Computed values

At the r2SCAN+rVV10 level, C24H42As2Br2Pd (P-1, no. 2) shows an electron DOS mass mde of 2.6 m_e, an effective conduction band density of states (300 K) of 1.1e+20 cm^-3, an energy separation to the next conduction band of 1.90 eV, a hole eff. mass of 11 m_e, a hole DOS effective mass of 7.1 m_e and an effective valence band density of states (300 K) of 4.8e+20 cm^-3. At the r2SCAN+U level, NaCe2TaO6 (P21/c, no. 14) shows an electron DOS mass mde of 2.9 m_e, an effective conduction band density of states (300 K) of 1.2e+20 cm^-3, an energy separation to the next conduction band of the same spin of 0.10 eV, an E_CBM(opposite spin) − E_CBM of 0.37 eV, a hole DOS effective mass of 24 m_e and an effective valence band density of states (300 K) of 3e+21 cm^-3.